First-principles data

Task: estimate the r²SCAN result for HfNb2Be9 (space group R-3m, rhombohedral).
Answer: width of hyperbolic range 0.00 eV and mean interband ε2 from 800 to 2500 nm 44